First-principles data

* ScTiCo2 (space group Fm-3m): PBEsol+DMFT largest lasting moment of a d shell in the paramagnet 0.327 μB, largest instantaneous moment of a d shell 1.622 μB, mass enhancement of the quasiparticles 1.517
* tetragonal NaTl₂ (space group I4/mmm): r²SCAN colour CIELAB (L*) 86, colour CIELAB (a*) 1, colour CIELAB (b*) -6, colour CIELAB (C*) 6
* Pb2Gd2O7 (space group Fd-3m), (211) surface: r²SCAN surface ionization energy 5.12 eV
* BaScO2F (space group P4/mmm): r²SCAN electronic permittivity 3.87, ionic permittivity 56.7, refractive index 1.97, birefringence 0.116, reflectance below the gap 0.106, electronic polarisability 8.41 Å³ per formula unit
* cubic CoCu₄In (space group F4̄3m), biaxially strained by +1.6% in the (001) plane: PBEsol net magnetic moment 0.19 μB/atom
* monoclinic CaIn₂SnTe₄ (space group P2/m): BEEF-vdW density of states within about 0.4 eV of the Fermi level 0.486 states/eV per atom
* orthorhombic Ba₆As₃O (space group Cmc2₁): r2SCAN+rVV10 (remark: may be too low, without LO-TO splitting) highest phonon frequency 313 cm-1
* ramsdellite TiO2 (space group Pnma), +1.2% biaxial strain in the (100) plane: r²SCAN lowest optical phonon at the zone centre (negative if imaginary) 57.26 cm⁻¹, mean electronic relative permittivity 5.714, long-wavelength refractive index (mean over directions) 2.390; vs lab value: unstrained TiO2 (phase not stated): refractive index = 2.7 (at 632 nm, 298 K); unstrained TiO2 (rutile, P42/mnm): electronic permittivity = 7.37 (weighted mean over directions)
* ThMnCo4 (space group P-6m2): r²SCAN shear modulus 30 GPa, Young's modulus 84 GPa
* monoclinic Zn₂Sn₂AsP₃ (space group C2): HSE06 with spin-orbit coupling where it matters, at 300 K density-of-states mass of the holes in HSE06 0.48 mₑ
* orthorhombic AgCuS (space group Pnma), magnesium atom occupying a copper lattice site (Mg(Cu)): r2SCAN with HSE06 band edges (remark: further charges may be stable) transition level above valence band (+1/-1) 1.07 eV, transition level below conduction band (+1/-1) 0.15 eV
* monoclinic Zn₄V₂O₉ (space group P2₁), bismuth atom occupying a vanadium lattice site (Bi(V)): the study of a defect (r2SCAN, along one configuration coordinate) width of the defect's emission band at half its height, at 300 K 0.61 eV, defect's Huang-Rhys factor 20.5
* hexagonal BaTaS₃ (space group P6₃/mmc), p-type transport: r2SCAN+SOC (remark: The undoped crystal's own electrons and holes change the coefficient by 10 μV/K or more up to 10²¹ per cm³ at 300 K, up to 10²¹ at 600 K and up to 10²¹ at 900 K, and the second set's often at heavier doping and lower temperature too. Those values, of which some even have their sign reversed, hang on the overlap, and on giving electrons and holes the same relaxation time. r2SCAN can close a real gap) Seebeck coefficient at 300 K (doping 1e+18 per cm³) 0 μV/K, Seebeck coefficient at 300 K (doping 1e+19 per cm³) 0 μV/K, Seebeck coefficient at 300 K (doping 1e+20 per cm³) -1 μV/K, Seebeck coefficient at 300 K (doping 1e+21 per cm³) -3 μV/K
* monoclinic NaSnPO₅ (space group C2/c): TASK calculated smallest direct gap 5.191 eV
* Fe7Sb10O18Cl8 (space group P-1): r2SCAN+U+rVV10 net spin moment (with spin-orbit coupling) 4.00 μB per formula unit
* monoclinic Ba₂Sn₃O₈ (space group C2/m): r²SCAN mean on site force constant (Ba) 114 N/m, mean on site force constant (Sn) 403 N/m, mean on site force constant (O) 184 N/m